DFT results

GGA-PBE run on iridium palladium silicide (IrPdSi2) (Pmn21, #31) finished: unit-cell volume (8 atoms) = 117.9 Å³
r²SCAN run on cadmium magnesium selenide (Cd2MgSe3) (Immm, #71) finished: unit-cell volume (Z = 2) = 267.1 Å³, volume per atom = 22.26 Å³